DFT results

According to PBEsol, Y3Ir2AgIn3 (P-62m) has a volume of the unit cell of 189.6 Å³ and a number of atoms in the cell of 9.